crystal, space group, theory, remark, result
ReFe5Ni, R3m, r2SCAN meta-GGA, doubtful, "cell volume V (hexagonal axes, Z = 3) 260.7 Å³; volume per atom 12.41 Å³"
Cs2SnCl2Br2, I4/mmm, SevenNet-0 (machine-learned potential), -, unit cell volume (14 atoms) 578.6 Å³
Ru7Mo3, P-6m2, PET-OMat-S (machine-learned potential), -, volume of the unit cell 143.6 Å³; number of formula units Z 1
Zn2SSe, P-4m2, DFT-LDA, -, unit-cell volume (4 atoms) 80.86 Å³